Calculated properties

compound  symmetry  system  method  remark  r2SCAN+U direction-averaged lattice thermal conductivity κL at room temperature [W m-1 K-1]  lowest directional κL at room temperature (r2SCAN+U, phonon BTE) [W m-1 K-1]  lattice thermal conductivity anisotropy κ_max/κ_min at room temperature (r2SCAN+U, BTE)
Ge2WO6  P42/mnm  temperature: 300  Boltzmann equation in r2SCAN+U  without scattering by spins  15.9  15.57  1.07
nickel dichromate  P2₁  temperature: 300  Boltzmann equation in r2SCAN+U  without scattering by spins  1.70  1.38  1.61